{"compound": "BaAgAl", "space_group": "C2/m", "method": "DFT (r2SCAN)", "energy above hull [meV/atom]": 47, "cohesive energy [eV/atom]": 3.08, "states at Fermi level [per eV per atom]": 0.61, "unenhanced Sommerfeld coefficient [mJ/(mol K²)]": 4.32, "density [g/cm³]": 5.15}
{"compound": "MnRh14Cu", "space_group": "P4/mmm", "method": "DFT (r2SCAN)", "energy above hull [meV/atom]": 34, "cohesive energy [eV/atom]": 5.24, "states at Fermi level [per eV per atom]": 1.26, "unenhanced Sommerfeld coefficient [mJ/(mol K²)]": 47.4, "density [g/cm³]": 11.87}
{"compound": "rhombohedral Hf5Sn2C3", "space_group": "#166", "method": "DFT (r2SCAN)", "energy above hull [meV/atom]": 0.0, "cohesive energy [eV/atom]": 7.02, "states at Fermi level [per eV per atom]": 0.25, "unenhanced Sommerfeld coefficient [mJ/(mol K²)]": 5.9, "density [g/cm³]": 11.84, "formation energy with spin-orbit coupling [eV/atom]": -0.904}
{"compound": "tetragonal Co4Ir", "space_group": "#87", "method": "DFT (r2SCAN)", "energy above hull [meV/atom]": 23, "cohesive energy [eV/atom]": 5.18, "states at Fermi level [per eV per atom]": 0.72, "unenhanced Sommerfeld coefficient [mJ/(mol K²)]": 8.45, "density [g/cm³]": 12.06, "formation energy with spin-orbit coupling [eV/atom]": 0.022}
{"compound": "rhombohedral CaYIn4O8", "space_group": "#160", "method": "DFT (r2SCAN)", "energy above hull [meV/atom]": 99, "cohesive energy [eV/atom]": 5.03, "states at Fermi level [per eV per atom]": 0.11, "unenhanced Sommerfeld coefficient [mJ/(mol K²)]": 3.5, "density [g/cm³]": 5.81}
{"compound": "quadruple perovskite NaCu3V4O12", "method": "DFT (r2SCAN)", "energy above hull [meV/atom]": 33, "cohesive energy [eV/atom]": 5.31, "states at Fermi level [per eV per atom]": 0.24, "unenhanced Sommerfeld coefficient [mJ/(mol K²)]": 11.2, "density [g/cm³]": 5.37}
{"compound": "Hf2ZnGa", "space_group": "Amm2", "method": "DFT (r2SCAN)", "energy above hull [meV/atom]": 37, "cohesive energy [eV/atom]": 4.66, "states at Fermi level [per eV per atom]": 0.61, "unenhanced Sommerfeld coefficient [mJ/(mol K²)]": 5.72, "density [g/cm³]": 11.23, "formation energy with spin-orbit coupling [eV/atom]": -0.403}
{"compound": "tetragonal Mg4MnAu5", "space_group": "#123", "method": "DFT (r2SCAN)", "energy above hull [meV/atom]": 8, "cohesive energy [eV/atom]": 3.27, "states at Fermi level [per eV per atom]": 0.29, "unenhanced Sommerfeld coefficient [mJ/(mol K²)]": 6.9, "density [g/cm³]": 10.91, "formation energy with spin-orbit coupling [eV/atom]": -0.559}
{"compound": "TiMnCo4", "space_group": "F-43m", "method": "DFT (r2SCAN)", "energy above hull [meV/atom]": 37, "cohesive energy [eV/atom]": 4.68, "states at Fermi level [per eV per atom]": 1.03, "unenhanced Sommerfeld coefficient [mJ/(mol K²)]": 14.52, "density [g/cm³]": 7.65}
{"compound": "hexagonal SrIr6Si4", "space_group": "#187", "method": "DFT (r2SCAN)", "energy above hull [meV/atom]": 2, "cohesive energy [eV/atom]": 6.51, "states at Fermi level [per eV per atom]": 0.28, "unenhanced Sommerfeld coefficient [mJ/(mol K²)]": 7.3, "density [g/cm³]": 13.68, "formation energy with spin-orbit coupling [eV/atom]": -0.738}
{"compound": "tetragonal CaPd3", "space_group": "#139", "method": "DFT (r2SCAN)", "energy above hull [meV/atom]": 64, "cohesive energy [eV/atom]": 4.10, "states at Fermi level [per eV per atom]": 0.65, "unenhanced Sommerfeld coefficient [mJ/(mol K²)]": 6.12, "density [g/cm³]": 8.71}
{"compound": "tetragonal CeNiRhSi2", "space_group": "#129", "method": "DFT (r2SCAN)", "energy above hull [meV/atom]": 0.0, "cohesive energy [eV/atom]": 5.68, "states at Fermi level [per eV per atom]": 0.52, "unenhanced Sommerfeld coefficient [mJ/(mol K²)]": 6.15, "density [g/cm³]": 7.44}
{"compound": "tetragonal La3Ru8P8", "space_group": "#123", "method": "DFT (r2SCAN)", "energy above hull [meV/atom]": 34, "cohesive energy [eV/atom]": 5.71, "states at Fermi level [per eV per atom]": 0.38, "unenhanced Sommerfeld coefficient [mJ/(mol K²)]": 17.3, "density [g/cm³]": 6.99}
{"compound": "tetragonal La2MgZrO", "space_group": "#123", "method": "DFT (r2SCAN)", "energy above hull [meV/atom]": 84, "cohesive energy [eV/atom]": 4.83, "states at Fermi level [per eV per atom]": 0.73, "unenhanced Sommerfeld coefficient [mJ/(mol K²)]": 8.65, "density [g/cm³]": 5.56}
{"compound": "tetragonal TaNb4Sb4", "space_group": "#87", "method": "DFT (r2SCAN)", "energy above hull [meV/atom]": 0.0, "cohesive energy [eV/atom]": 5.23, "states at Fermi level [per eV per atom]": 0.43, "unenhanced Sommerfeld coefficient [mJ/(mol K²)]": 9.18, "density [g/cm³]": 8.98, "formation energy with spin-orbit coupling [eV/atom]": -0.355}
{"compound": "NaCl-type SnSb", "expt.": "density = 6.94 g/cm³ (B1)", "method": "r²SCAN+rVV10", "energy above hull [meV/atom]": 6, "cohesive energy [eV/atom]": 3.14, "states at Fermi level [per eV per atom]": 0.37, "unenhanced Sommerfeld coefficient [mJ/(mol K²)]": 1.74, "density [g/cm³]": 7.02, "formation energy with spin-orbit coupling [eV/atom]": -0.005}
{"compound": "tetragonal Ta2Cr", "space_group": "#139", "method": "DFT (r2SCAN)", "energy above hull [meV/atom]": 67, "cohesive energy [eV/atom]": 6.41, "states at Fermi level [per eV per atom]": 0.87, "unenhanced Sommerfeld coefficient [mJ/(mol K²)]": 6.12, "density [g/cm³]": 14.44, "formation energy with spin-orbit coupling [eV/atom]": 0.051}
{"compound": "monoclinic TaPd4In", "space_group": "#12", "method": "DFT (r2SCAN)", "energy above hull [meV/atom]": 67, "cohesive energy [eV/atom]": 4.91, "states at Fermi level [per eV per atom]": 0.54, "unenhanced Sommerfeld coefficient [mJ/(mol K²)]": 7.68, "density [g/cm³]": 12.44, "formation energy with spin-orbit coupling [eV/atom]": -0.454}
{"compound": "Pt2Cu3Zn4", "space_group": "C2/m", "method": "DFT (r2SCAN)", "energy above hull [meV/atom]": 10, "cohesive energy [eV/atom]": 3.56, "states at Fermi level [per eV per atom]": 0.25, "unenhanced Sommerfeld coefficient [mJ/(mol K²)]": 5.22, "density [g/cm³]": 11.77, "formation energy with spin-orbit coupling [eV/atom]": -0.332}
{"compound": "tetragonal NbIr5Al4", "space_group": "#123", "method": "DFT (r2SCAN)", "energy above hull [meV/atom]": 0.0, "cohesive energy [eV/atom]": 6.63, "states at Fermi level [per eV per atom]": 0.18, "unenhanced Sommerfeld coefficient [mJ/(mol K²)]": 4.3, "density [g/cm³]": 13.9, "formation energy with spin-orbit coupling [eV/atom]": -0.963}
{"compound": "orthorhombic LaSn2Bi2", "space_group": "#63", "method": "r²SCAN+rVV10", "energy above hull [meV/atom]": 90, "cohesive energy [eV/atom]": 3.69, "states at Fermi level [per eV per atom]": 0.56, "unenhanced Sommerfeld coefficient [mJ/(mol K²)]": 6.60, "density [g/cm³]": 8.94, "formation energy with spin-orbit coupling [eV/atom]": -0.448}
{"compound": "orthorhombic La4Ni3Ge", "space_group": "#25", "method": "DFT (r2SCAN)", "energy above hull [meV/atom]": 43, "cohesive energy [eV/atom]": 4.63, "states at Fermi level [per eV per atom]": 0.77, "unenhanced Sommerfeld coefficient [mJ/(mol K²)]": 14.56, "density [g/cm³]": 7.07}
{"compound": "orthorhombic Ba2AuGa3", "space_group": "#69", "method": "DFT (r2SCAN)", "energy above hull [meV/atom]": 47, "cohesive energy [eV/atom]": 3.28, "states at Fermi level [per eV per atom]": 0.57, "unenhanced Sommerfeld coefficient [mJ/(mol K²)]": 8.10, "density [g/cm³]": 6.57, "formation energy with spin-orbit coupling [eV/atom]": -0.617}
{"compound": "VCr2", "space_group": "I4/mmm", "method": "DFT (r2SCAN)", "energy above hull [meV/atom]": 32, "cohesive energy [eV/atom]": 3.85, "states at Fermi level [per eV per atom]": 0.65, "unenhanced Sommerfeld coefficient [mJ/(mol K²)]": 4.62, "density [g/cm³]": 6.72}